Compound & Theory & Remark & Valence offset (film less substrate) [eV] & Conduction offset (film less substrate) [eV] \\
\hline
B3 BeTe(110)/tetragonal AlInP$_2$(100) [zincblende (110)] heterostructure, lattice match 3 & r2SCAN+rVV10 with dielectric-dependent hybrid r2SCAN band edges & this method missed its lab check & 0.18 & 0.53 \\
cubic HfO$_2$(110)/triclinic HfZrO$_4$(001) [baddeleyite (001)] heterostructure & r2SCAN+rVV10 with HSE06 band edges & - & 0.171 & 0.235 \\
cubic Xe(110)/tetragonal AgInSe$_2$(110) heterostructure & r2SCAN+rVV10 with HSE06 band edges & - & -2.46 & 3.63 \\
tetragonal AgAlS$_2$(101)/tetragonal TlInSe$_2$(211) heterostructure & r2SCAN+rVV10 with HSE06 band edges & - & -0.871 & 1.37 \\